Calculations on trigonal Ac<sub>2</sub>AsH<sub>2</sub>I (No. 164) with DFT-r2SCAN yield a magnitude of e²qQ/h at the I site of 209 MHz and a position of the highest-frequency peak in the iodine NQR spectrum of 62.6 MHz.
With r²SCAN+U, we obtain for Cs4NpO5 (I4) a cesium 5p occupation number per atom of 5.9, a DOS-weighted average of E − E<sub>VBM</sub> over occupied Cs 5p states of -7.82 eV, a neptunium 6d occupation number per atom of 1.8, a DOS-weighted average of E − E<sub>VBM</sub> over occupied Np 6d states of -2.55 eV, a neptunium 5f occupation number per atom of 3.6 and a DOS-weighted average of E − E<sub>VBM</sub> over occupied Np 5f states of -1.19 eV.
Calculations on monoclinic C<sub>10</sub>H<sub>8</sub>BrNO<sub>3</sub> (No. 4) with r²SCAN+rVV10 yield an electron effective mass along b of 3.0 m0 and an electron effective mass along a of 4.8 m0.
With DFT-r2SCAN, we obtain for cubic K<sub>2</sub>NaAgF<sub>6</sub> (No. 225) an average Bader volume of K of 20.1 Å^3, an average Bader volume of Na of 7.2 Å^3, an average Bader volume of Ag of 12.0 Å^3 and an average Bader volume of F of 15.7 Å^3.